Simulation summary

Compound & Symmetry & Case & Method & Result \\
\hline
tetragonal Hf$_{2}$TiZn$_{3}$ & P4/mmm & - & r2SCAN & K$_{0}$ 125 GPa \\
tetragonal Hf$_{2}$ZrNi$_{4}$Bi$_{2}$Sb$_{2}$ & I$\bar{4}$2m & for T = 300 K & r2SCAN & phonon thermal conductivity (κ$_{ph}$) 7.4 W/mK; isotopically pure lattice thermal conductivity 7.5 W/mK; κ$_{lat}$ (grain size 100 nm) 3.9 W/mK; lattice thermal diffusivity α$_{L}$ 3.9 mm²/s; ρc_v 1.91 MJ/(m³ K); heat-capacity-weighted anharmonic phonon linewidth as a percentage of frequency 0.72 \\
tetragonal VCoRh$_{2}$ & P4/mmm & - & r2SCAN & free-carrier plasma energy without interband screening 4.97 eV; minimum Drude plasma frequency over polarization directions 4.46 eV; lowest plasmon frequency 9.77 eV; −ε$_{1}$/ε$_{2}$ at 633 nm 0.10; absorptance averaged over the solar spectrum in the opaque limit 32 %; visible light transmittance of a 10 nm film 8 % \\
orthorhombic Ba$_{5}$In$_{4}$Te$_{4}$S$_{7}$ & Imm2 & - & r²SCAN + spin-orbit coupling & Seebeck coefficient along a at zero doping and T = 900 K -830 uV/K \\
trigonal Sr$_{4}$FeRh$_{2}$O$_{9}$ & P321 & - & r²SCAN+U shifted to the HSE06 gap & ordinary index n$_{o}$ at 589 nm (E ⊥ c) 2.14; n$_{c}$(589 nm) 4.14 \\
cubic MgY$_{2}$Ag & Fm$\bar{3}$m & - & r2SCAN & K$_{0}$ 55 GPa \\
GaN & P63mc & Ti migration by the vacancy mechanism, wurtzite, on Ga's site, paired with a vacancy of Ga, charge -2 & HSE06 & E$_{mig}$ within the (0 0 1) plane 2.36 eV; energy of the highest saddle point for an impurity jump 1.41 eV \\
orthorhombic Al$_{2}$Te$_{2}$Se & Imm2 & for T = 300 K & r²SCAN+rVV10 & κ$_{ph}$ ∥ a 9.7 W/mK; LTC along the b-axis 6.1 W/mK; lattice part of the thermal conductivity along c 4.5 W/mK \\